Simulation summary

With r²SCAN, we obtain for HgCd2PbSe4 (I-42m) a cell volume V (Z = 2) of 506.1 Å³. With PBE+D3(BJ), we obtain for CuSn3O4 (P4mm) a cell volume V of 131.0 Å³ and a number of formula units Z of 1.